DFT results

HSE12s run on iron (Fm-3m), Ir_Fe center, 1 of 27 replaced finished: DOS within ~0.4 eV of EF = 0.443 states/eV per atom, spin polarisation of the electronic states near the Fermi level = -63.67 %, maximum local spin moment = 3.442 μ_B
HSE06 run on Y3NiAl3 (P-1), neutral Ni interstitial, 28-atom cell finished: DOS within ~0.4 eV of EF = 0.605 states/eV per atom
HSE06 run on SrCa3Hg8 intermetallic (Cm) (remark: doubtful) finished: DOS within ~0.4 eV of EF = 0.432 states/eV per atom
PBEsol run on Co2NiB (C2), Cu substituting for Ni, 1 in 8 finished: DOS within ~0.4 eV of EF = 1.012 states/eV per atom, spin polarisation of the electronic states near the Fermi level = -49.46 %, total spin moment per cell = 19.92 μ_B, maximum local spin moment = 1.452 μ_B
PBEsol run on Sr5CaZn6 intermetallic (C2/m) finished: DOS within ~0.4 eV of EF = 0.687 states/eV per atom
r2SCAN run on GeLaNNi2 (C2/c), V_N^0 center, calculated in a cell of 30 atoms finished: DOS within ~0.4 eV of EF = 0.576 states/eV per atom
PBEsol run on Hf4InGaN2 (hafnium indium gallium nitride) (P-6m2), As_N center, 1 of 8 replaced finished: DOS within ~0.4 eV of EF = 0.339 states/eV per atom
r2SCAN+rVV10 run on ScRhNiZn intermetallic (F-43m), Co_Ni center, 1 of 8 replaced (remark: doubtful) finished: DOS within ~0.4 eV of EF = 0.320 states/eV per atom
PBEsol run on Zr3CuAu5Al3 intermetallic (Imm2) finished: DOS within ~0.4 eV of EF = 0.311 states/eV per atom
PBEsol run on Ag8In3Sn intermetallic (R3m), uniaxial [0001] strain of +3% (remark: doubtful) finished: DOS within ~0.4 eV of EF = 0.347 states/eV per atom
r2SCAN+SOC run on Cu4Ge3SiZr2 (Amm2) finished: DOS within ~0.4 eV of EF = 0.286 states/eV per atom, energy relative to the composition-weighted average of ZrCu2Si2 and ZrCu2Ge2 in their I4/mmm forms = 1.812 meV atom⁻¹
PBEsol run on SrPtZn intermetallic (P-6m2), Ni_Zn center, 1 of 8 replaced finished: DOS within ~0.4 eV of EF = 0.467 states/eV per atom
optB88-vdW run on C2N5Zr7 (P-1), V_Zr^0 center (next to 6 N), calculated in a cell of 28 atoms finished: DOS within ~0.4 eV of EF = 0.232 states/eV per atom
N12 run on Pt4S3Se7Ti (P3m1), V_Se^0 center (site 1 of 7), calculated in a cell of 45 atoms (remark: doubtful: the average over energy may be far from the value at the Fermi level itself, and can even change the other way) finished: DOS within ~0.4 eV of EF = 0.304 states/eV per atom
r2SCAN run on STeTi6 (Amm2), Amm2 atomic arrangement with 0% mixed pairs finished: DOS within ~0.4 eV of EF = 0.820 states/eV per atom
HSE12s run on Rh7Co intermetallic (Fm-3m), Ag_Rh center (next to 12 Rh), 1 of 28 replaced (remark: not the ground state) finished: DOS within ~0.4 eV of EF = 0.515 states/eV per atom, spin polarisation of the electronic states near the Fermi level = -68.93 %, maximum local spin moment = 2.515 μ_B